Task: estimate the r2SCAN meta-GGA result for CaScAu2Si2 (calcium scandium gold silicide) in P-6m2, #187.
Answer: incompressibility 89 GPa

Q: What does PET-OMAD-S (machine-learned potential) give for Mo2RuCu intermetallic in P4mm, #99?
A: The incompressibility is 254 GPa.

Task: estimate the r2SCAN meta-GGA result for CaSiF6 in R-3, #148.
Answer: incompressibility 12 GPa

Q: What does r2SCAN meta-GGA give for InIrF6 in Fm-3m?
A: The incompressibility is 111 GPa.

Q: What does DFT (PBEsol) give for GaAlP2 (gallium aluminum phosphide) in P3m1, #156 (+1% (0001) biaxial strain)?
A: The incompressibility is 80 GPa.

Task: estimate the PET-OMAD-S (machine-learned potential) result for Cd2HgSeTe2 in I-4m2, #119.
Answer: incompressibility 43 GPa

Q: What does DFT (PBE) give for TmPt2B (thulium platinum boride) in P6222, #180?
A: The incompressibility is 167 GPa.

Task: estimate the r²SCAN+rVV10 result for KMo3Te3 in P63/m.
Answer: incompressibility 36 GPa

Q: What does DFT (PBEsol) give for LiZnN (lithium zinc nitride) in F-43m, #216?
A: The incompressibility is 127 GPa.

Task: estimate the PBE+D3(BJ) result for 2H-SnS2 in P-3m1, #164 (-2.25% [1-100] uniaxial strain).
Answer: incompressibility 37 GPa
Measurements on SnS2 (berndtite, P-3m1) find a bulk modulus of 29 GPa (single crystal, linear P-V fit to 5 GPa, static compression).

Q: What does PET-OMAD-S (machine-learned potential) give for Li4Zn4PN3 in P-43m?
A: The incompressibility is 101 GPa.

Q: What does PET-OMat-S (machine-learned potential) give for TiAgMoAl5 in P4/mmm?
A: The incompressibility is 119 GPa.

Q: What does r2SCAN meta-GGA give for Zr4NiAg intermetallic in I422, #97?
A: The incompressibility is 118 GPa.

Q: What does PET-OMAD-S (machine-learned potential) give for SrPd in Cmcm?
A: The incompressibility is 42 GPa.

Q: What does DFT (PBEsol) give for CsCl-type RbBr in Pm-3m?
A: The incompressibility is 17 GPa.
Experimentally, it has a bulk modulus of 14.8 GPa (CsCl structure, high-pressure phase, equation-of-state fit extrapolated to zero pressure, high-pressure X-ray diffraction).

Q: What does r2SCAN meta-GGA give for cubic perovskite CsCdF3?
A: The incompressibility is 65 GPa.
Experiment gives it a bulk modulus of 63.31 GPa (perovskite (cubic), 298 K, adiabatic, ultrasonic pulse).